Calculated properties

CdGe$_3$Br$_8$ [R$\bar{3}$m]
functional: HSE
calculated band gap: 3.22 eV

Sc3YAlN5 [I4mm]
functional: RS-DDH
calculated band gap: 0.91 eV

spinel Ge$_3$N$_4$, based on the r2SCAN crystal structure
functional: G0W0 from r2SCAN
calculated band gap: 3.61 eV

Au$_4$Ag$_2$Sn$_3$ [C2/m]
functional: HSE
calculated band gap: 0.00 eV

AgCuCdSiS$_4$ [Pc]
functional: DD-r2SCANH with spin-orbit coupling
calculated band gap: 2.48 eV

VNi$_{15}$In$_4$ [P4/mmm]
functional: r²SCAN
calculated band gap: 0.00 eV

Er$_2$TeO$_6$ [P4$_2$/mnm]
functional: r²SCAN
remark: 4f levels left out
calculated band gap: 3.57 eV

Li$_2$FeCr(PO$_4$)$_2$ [P2$_1$/m]
functional: HSE
calculated band gap: 3.55 eV